## NaBC2 [C2, #5]
r²SCAN results
unit cell volume (Z = 4): 158.9 Å³
volume per atom: 9.930 Å³

## KTi2F7 [P2/m]
r²SCAN+U results
unit cell volume: 133.2 Å³
number of formula units Z: 1

## Ca4MgTe5 [Immm, #71]
SevenNet-l3i5+D3(BJ) (machine-learned potential) results
volume of the conventional unit cell: 600.5 Å³
number of formula units Z: 2

## Bi2MgO6 [P42/mnm, #136]
r²SCANh results
unit cell volume: 225.5 Å³
number of formula units Z: 2

## barite-type BaCrO4
r²SCAN results
unit cell volume: 371.0 Å³
number of formula units Z: 4

## L10 CoPt
GGA-PBE results
cell volume V: 27.06 Å³
number of formula units Z: 1

## half-Heusler MnPtSb
r²SCAN results
unit-cell volume (12 atoms): 239.5 Å³

## TiCrAlC [P63mc, #186]
r²SCAN results
cell volume (8 atoms): 99.92 Å³

## hexagonal CoNiP
r²SCAN results
volume of the unit cell: 94.89 Å³
number of formula units Z: 3
volume per atom: 10.54 Å³

## SrY2Se4 [Fd-3m, #227]
GGA-PBEsol results
unit cell volume (Z = 8): 1755 Å³

## La3RuIn [P-1, #2]
r²SCAN results
unit cell volume: 293.7 Å³
number of atoms in the cell: 10

## zinc-blende CdSe
r²SCAN results
unit-cell volume: 231.3 Å³
number of formula units Z: 4

## cubic BaZrO3
r²SCAN results
cell volume V: 74.36 Å³
number of atoms in the cell: 5

## SiC [R-3m, #166]
PET-OMAD-S (machine-learned potential) results
unit cell volume (hexagonal axes, Z = 6): 130.4 Å³

## NaAg2PuCl6 [R-3, #148]
r²SCAN+U results
unit cell volume (hexagonal axes, Z = 3): 798.9 Å³

## ZnGa2GeN4 [Pmn21, #31]
HSE results
volume of the conventional unit cell (16 atoms): 181.8 Å³

## AgPt3Cu2Al2 [Fmmm, #69]
PET-MAD-S 1.6 (machine-learned potential) results
unit-cell volume (32 atoms): 451.6 Å³
volume per atom: 14.11 Å³

## rhombohedral Sb [R-3m]
r²SCAN+D3(BJ) results
unit cell volume (hexagonal axes, 6 atoms): 182.8 Å³

## Cd3SnSSe3 [Cm]
GGA-PBEsol results
cell volume: 361.6 Å³
number of atoms in the cell: 16

## Ba4SbAsBr2 [I-4m2]
PET-OMat-S (machine-learned potential) results
volume of the unit cell: 663.2 Å³
number of formula units Z: 2

## ScVPSb [P63mc]
GGA-PBE results
conventional cell volume (Z = 2): 149.5 Å³

## CsAgBr2 [Cmcm, #63]
r²SCAN results
unit cell volume: 550.1 Å³
number of formula units Z: 4

## Ti2VSi6 [Fddd, #70]
r²SCAN results
cell volume V (Z = 8): 967.0 Å³

## Rb2O6IBr [R3m, #160]
GGA-PBEsol results
unit-cell volume (hexagonal axes): 535.7 Å³
number of formula units Z: 3

## GaAlSeS [P3m1, #156]
HSE06+D3(BJ) results
cell volume V: 89.06 Å³
number of atoms in the cell: 4

## SrFeO2I [C2/m, #12]
r²SCAN+U results
unit cell volume (Z = 4): 467.4 Å³

## Rb2SnBr3Cl3 [Fmm2, #42]
r²SCAN+D3(BJ)-ATM results
unit cell volume: 1121 Å³
number of formula units Z: 4

## CaScPb6 [P4/mmm, #123]
PET-OMat-S (machine-learned potential) results
volume of the unit cell: 234.5 Å³
number of atoms in the cell: 8

## SrBi2O4 [C2/m, #12]
r²SCAN+D3(BJ) results
unit cell volume: 502.4 Å³
number of formula units Z: 4
volume per atom: 17.94 Å³

## RbCoO2 [I-42d, #122]
r²SCAN+U results
unit cell volume: 256.8 Å³
number of atoms in the cell: 16
volume per atom: 16.05 Å³

## Tl3AsSe3 [R3m, #160]
rev-vdW-DF2 results
unit-cell volume (hexagonal axes, 21 atoms): 627.6 Å³

## MgZn2NiO4 [Cmmm, #65]
HSE results
cell volume V: 151.8 Å³
number of formula units Z: 2